Simulation summary

Within r2SCAN, Sr2MgPd4Si3 in P-4m2, No. 115 is found to have an elastic tensor component C11 of 135 GPa, an elastic tensor component C12 of 66.4 GPa, an elastic tensor component C13 of 83.3 GPa, an elastic tensor component C33 of 120 GPa, an elastic tensor component C44 of 44.3 GPa and an elastic tensor component C66 of 24.4 GPa.